First-principles data

Ir$_{4}$N (space group Pm-3m) by r2SCAN -> lowest zone-center optical phonon frequency (negative if imaginary) -425.4 cm^-1
Ag$_{2}$POF$_{5}$ (space group Imm2) by r2SCAN -> lowest zone-center optical phonon frequency (negative if imaginary) -53.18 cm^-1, average high-frequency dielectric constant 2.281, zero-frequency electronic refractive index (directional average) 1.510